1. Fe3Ge in Cmcm: PET-OMat-S (machine-learned potential) cell volume 191.1 Å³, number of formula units Z 4
2. AuBS2 in P21: DFT (LDA) cell volume (Z = 2) 135.2 Å³
3. SrCaTl4In2 in I4/mmm: DFT-r2SCAN cell volume 455.2 Å³, number of atoms in the cell 16
4. CdZnSeTe in R3m: Stillinger-Weber (force field) cell volume (hexagonal axes) 336.9 Å³, number of atoms in the cell 12